DFT results

DFT (PBEsol) predicts that silver gallium telluride (R-3m) has a cell volume (hexagonal axes) of 285.8 Å³ and a number of formula units Z of 3.
DFT (PBEsol) predicts that Ti8Ru3Cu5 (P4mm) has a cell volume of 224.7 Å³ and a number of atoms in the cell of 16.
r2SCAN meta-GGA gives Ni21SnB20 (Pm-3m) a cell volume of 362.5 Å³, a number of atoms in the cell of 42 and a volume per atom of 8.630 Å³.
PET-OMat-S (machine-learned potential) gives CoNiSi2 (P2_1) a cell volume of 88.68 Å³ and a number of atoms in the cell of 8.
HSE06 hybrid DFT gives GdC2 (I4/mmm) a cell volume of 86.88 Å³, a number of formula units Z of 2 and a volume per atom of 14.48 Å³.
r²SCAN+U+rVV10 predicts that CsMnScCl6 (P312) has a cell volume (9 atoms) of 284.4 Å³ and a volume per atom of 31.60 Å³.
r²SCAN+U predicts that Co2F7 (C222_1) has a cell volume of 423.0 Å³, a number of formula units Z of 4 and a volume per atom of 11.75 Å³.
DFT (PBE) gives HfCrGa4 (Pmmm) a cell volume (Z = 1) of 101.7 Å³.
r²SCAN+rVV10 predicts that CsGdHgTe3 (Cmcm) has a cell volume (24 atoms) of 887.5 Å³.
r²SCAN+rVV10 predicts that KLiHgS2 (I-4m2) has a cell volume (Z = 2) of 227.3 Å³.
DFT (PBEsol) predicts that VAgAl (P4/nmm) has a cell volume (Z = 2) of 89.16 Å³ and a volume per atom of 14.86 Å³.
r²SCAN+rVV10 gives PdGeSb2S6 (R-3m) a cell volume (hexagonal axes) of 633.3 Å³ and a number of atoms in the cell of 30.
MACE-MPA-0 (machine-learned potential) predicts that Ba2TiTaO6 (P4/mmm) has a cell volume of 137.5 Å³ and a number of formula units Z of 1.
PET-OMat-S (machine-learned potential) predicts that Zr3TiPt4Pd8 (I4/mmm) has a cell volume of 514.6 Å³, a number of atoms in the cell of 32 and a volume per atom of 16.08 Å³.
DFT (PBEsol) gives TaPd2P2 (P-3m1) a cell volume (5 atoms) of 76.94 Å³.
PET-OMAD-S+D3(BJ) (machine-learned potential) predicts that InGaAlP3 (Cm) has a cell volume of 255.1 Å³, a number of formula units Z of 2 and a volume per atom of 21.26 Å³.
r2SCAN meta-GGA gives Li4Ta7PoO22 (R-3) a cell volume (hexagonal axes, Z = 6) of 2505 Å³.
r2SCAN meta-GGA gives Hf8B4O3 (R-3m) a cell volume (hexagonal axes) of 621.0 Å³ and a number of formula units Z of 3.
r2SCAN meta-GGA predicts that Lu3Pt4 (R-3) has a cell volume (hexagonal axes) of 810.6 Å³, a number of formula units Z of 6 and a volume per atom of 19.30 Å³.
r2SCAN meta-GGA gives B2 HoHg a cell volume of 49.50 Å³, a number of formula units Z of 1 and a volume per atom of 24.75 Å³.
r2SCAN meta-GGA predicts that SrBi2SnO6 (R3) has a cell volume (hexagonal axes, 30 atoms) of 468.9 Å³.
HSE12s predicts that BaTeSeS (Pmm2) has a cell volume of 120.0 Å³, a number of formula units Z of 1 and a volume per atom of 30.01 Å³.
PET-OMAD-S (machine-learned potential) gives Ba2CaSiO (C2/m) a cell volume of 533.9 Å³ and a number of formula units Z of 4.
r2SCAN meta-GGA gives MoPd3 (I4/mmm) a cell volume of 118.3 Å³, a number of atoms in the cell of 8 and a volume per atom of 14.79 Å³.